Simulation summary

Boltzmann equation in r2SCAN+rVV10 predicts that InLiSb4 (F222) (temperature: 300) has a BTE-calculated mean phonon thermal conductivity κph at room temperature using the r²SCAN functional of 3.03 W/mK, a lattice thermal conductivity along the least conductive direction at room temperature (BTE, r2SCAN) of 1.10 W/mK, a lattice thermal conductivity anisotropy ratio κ_max/κ_min at room temperature (BTE, r2SCAN) of 4.21, a mean relative spectral width of the phonon modes at room temperature from Boltzmann transport theory at the r²SCAN level of 1.82 % and a wave-like tunneling fraction of the lattice thermal conductivity at room temperature from the Boltzmann transport equation with r2SCAN of 1.06 %.